First-principles data

With DFT (r2SCAN), we obtain for Al3U2C4 (#194) a U 6d projected DOS at the Fermi level (states/eV per U atom) of 0.32, a U 5f projected DOS at the Fermi level (states/eV per U atom) of 2.77, an Al 3p projected DOS at the Fermi level (states/eV per Al atom) of 0.019 and a C 2p projected DOS at the Fermi level (states/eV per C atom) of 0.051.
With DFT (r2SCAN), we obtain for YZrPd6 (P4/mmm) an Y 4d projected DOS at the Fermi level (states/eV per Y atom) of 0.22, a Zr 4d projected DOS at the Fermi level (states/eV per Zr atom) of 0.37 and a Pd 4d projected DOS at the Fermi level (states/eV per Pd atom) of 0.037.
With DFT (r2SCAN), we obtain for InRh6Zr5 (#71) a Zr 4d projected DOS at the Fermi level (states/eV per Zr atom) of 0.73, a Rh 4d projected DOS at the Fermi level (states/eV per Rh atom) of 0.50, an In 5s projected DOS at the Fermi level (states/eV per In atom) of 0.050 and an In 5p projected DOS at the Fermi level (states/eV per In atom) of 0.38.
With DFT (r2SCAN), we obtain for Sn3Rh4P (#6) a Rh 4d projected DOS at the Fermi level (states/eV per Rh atom) of 0.46, a Sn 5s projected DOS at the Fermi level (states/eV per Sn atom) of 0.051, a Sn 5p projected DOS at the Fermi level (states/eV per Sn atom) of 0.34 and a P 3p projected DOS at the Fermi level (states/eV per P atom) of 0.35.